| Formula | Space group | Functional | Compression modulus [GPa] |
|---|---|---|---|
| Al3MnZrSc | R3m, no. 160 | r2SCAN | 101 |
| Hf2TaC2 | R-3m, no. 166 | MACE-MPA-0 (machine-learned potential) | 194 |
| IrWTi4 | P-3m1, no. 164 | r2SCAN | 180 |
| Fe2O(SO4)2 | C2/m | r2SCAN+U | 57 |